Nb1 Sn1 Ta1 in Fdd2 by r2SCAN meta-GGA => unit cell volume (24 atoms) 459.1 Å³
MgIrIn4 in Pmma by r2SCAN meta-GGA => unit cell volume (Z = 2) 267.4 Å³, volume per atom 22.28 Å³
Li2 Ra1 S4 Si1 in I-42m by DFT (PBEsol) => unit cell volume 355.0 Å³, number of formula units Z 2
ZnSe in P63/mmc by DFT (PBEsol) => unit cell volume 73.97 Å³, number of atoms in the cell 4
1T-hafnium ditelluride in P-3m1 by r2SCAN+rVV10 => unit cell volume (3 atoms) 92.78 Å³
zinc thiogallate in R-3m by PET-OMAD-S+D3(BJ) (machine-learned potential) => unit cell volume (hexagonal axes) 403.2 Å³, number of atoms in the cell 21, volume per atom 19.20 Å³
Al4 Mo1 in I4/m by HSE06 hybrid DFT => unit cell volume 150.9 Å³, number of atoms in the cell 10
Br2 Cl4 K2 W1 in I4/m by r2SCAN+U+rVV10 => unit cell volume (18 atoms) 496.6 Å³